Computed values

r2SCAN run on Sc3AgN [Imma] finished: mean interband ε2 from 800 to 2500 nm = 17
r2SCAN run on TbOsB2 [Pnma] finished: mean interband ε2 from 800 to 2500 nm = 24
r2SCAN run on SrLaPt2 [P21/m] finished: mean interband ε2 from 800 to 2500 nm = 14
r2SCAN run on ScHf2AgN [No. 123] finished: mean interband ε2 from 800 to 2500 nm = 15
r2SCAN run on Hf2AgGa3 [No. 8] finished: mean interband ε2 from 800 to 2500 nm = 35
r2SCAN run on HoMn2Si2 [I4/mmm] finished: mean interband ε2 from 800 to 2500 nm = 27
r²SCAN+rVV10 run on Bi2Cu2InO4Te2 [No. 139] finished: mean interband ε2 from 800 to 2500 nm = 3.8
r²SCAN+rVV10 run on BaAu2Bi2 [No. 11] finished: mean interband ε2 from 800 to 2500 nm = 24
r2SCAN run on GaTi8N4 [No. 87] finished: mean interband ε2 from 800 to 2500 nm = 37
r2SCAN run on HfTi5C5 [C2/m] finished: mean interband ε2 from 800 to 2500 nm = 25
r2SCAN run on Zr2TiInN [No. 123] finished: mean interband ε2 from 800 to 2500 nm = 33
r2SCAN run on V3Cr2Pd [No. 123] finished: mean interband ε2 from 800 to 2500 nm = 47